Zr2IrZn [Amm2] by r²SCAN → λ<sub>dip</sub> (reflectance) 400 nm, reflectance R(λ<sub>dip</sub>) 47 %
tetragonal Ti<sub>8</sub>FeNi<sub>3</sub> [P4/mmm] by r²SCAN → λ<sub>dip</sub> (reflectance) 430 nm, reflectance R(λ<sub>dip</sub>) 50 %